{"formula": "V3P", "sg": "Pm-3n", "xc": "a learned potential, quasi-harmonic to first order, at constant pressure, on a structure that the potential relaxed and DFT didn't", "constant-pressure heat capacity at 300 K from a machine-learning potential [J/(mol K)]": 88.0}
{"formula": "Pd2Al intermetallic", "sg": "Pnma, orthorhombic", "xc": "a learned potential, quasi-harmonic to first order, at constant pressure, on a structure that the potential relaxed and DFT didn't", "constant-pressure heat capacity at 300 K from a machine-learning potential [J/(mol K)]": 70.8}
{"formula": "Na2S4SiZn", "sg": "I-42m, tetragonal", "xc": "PET-OMAD, quasi-harmonic to first order, at constant pressure (on a structure that the potential relaxed and DFT didn't)", "constant-pressure heat capacity at 300 K from a machine-learning potential [J/(mol K)]": 187.2}
{"formula": "Cd3AsI3", "sg": "Pmm2", "xc": "a learned potential, quasi-harmonic to first order, at constant pressure, on a structure that the potential relaxed and DFT didn't", "constant-pressure heat capacity at 300 K from a machine-learning potential [J/(mol K)]": 171.5}
{"formula": "LaRhAlSi2", "sg": "I4mm", "xc": "PET-OMat, quasi-harmonic to first order, at constant pressure, on a structure that the potential relaxed and DFT didn't", "constant-pressure heat capacity at 300 K from a machine-learning potential [J/(mol K)]": 116.0}
{"formula": "NaBaSi2O6", "sg": "Fm-3m", "xc": "a learned potential, quasi-harmonic to first order, at constant pressure, on a structure that the potential relaxed and DFT didn't", "constant-pressure heat capacity at 300 K from a machine-learning potential [J/(mol K)]": 201}
{"formula": "La2MgRu intermetallic", "sg": "Fm-3m, cubic", "xc": "a learned potential, quasi-harmonic to first order, at constant pressure, on a structure that the potential relaxed and DFT didn't", "constant-pressure heat capacity at 300 K from a machine-learning potential [J/(mol K)]": 97.6}
{"formula": "SmLuCuCoO6", "sg": "R3", "xc": "a learned potential, quasi-harmonic to first order, at constant pressure, on a structure that the potential relaxed and DFT didn't", "constant-pressure heat capacity at 300 K from a machine-learning potential [J/(mol K)]": 202}
{"formula": "HoPd4Ge3", "sg": "P4/mmm", "xc": "a learned potential, quasi-harmonic to first order, at constant pressure, on a structure that the potential relaxed and DFT didn't", "constant-pressure heat capacity at 300 K from a machine-learning potential [J/(mol K)]": 195.2}
{"formula": "magnesium ruthenium boride (MgRuB)", "sg": "Pnma, orthorhombic", "xc": "a learned potential, quasi-harmonic to first order, at constant pressure, on a structure that the potential relaxed and DFT didn't", "constant-pressure heat capacity at 300 K from a machine-learning potential [J/(mol K)]": 62.7}
{"formula": "SmZn2Ge2", "sg": "I4/mmm", "xc": "a learned potential, quasi-harmonic to first order, at constant pressure, on a structure that the potential relaxed and DFT didn't", "constant-pressure heat capacity at 300 K from a machine-learning potential [J/(mol K)]": 124.0}
{"formula": "terbium thorium tungsten carbide (TbThW2C3)", "sg": "Cm, monoclinic", "xc": "PET-OMat, quasi-harmonic to first order, at constant pressure, on a structure that the potential relaxed and DFT didn't", "constant-pressure heat capacity at 300 K from a machine-learning potential [J/(mol K)]": 142.8}